First-principles data

We ran r2SCAN+rVV10 on zincblende lithium iodide (space group #216) and found that its unit cell volume is 256.2 Å³, its number of formula units Z is 4 and its volume per atom is 32.03 Å³.

When Tc$_3$C$_2$ (space group #166) is calculated with DFT (r2SCAN), the unit cell volume (hexagonal axes, Z = 3) is 160.5 Å³.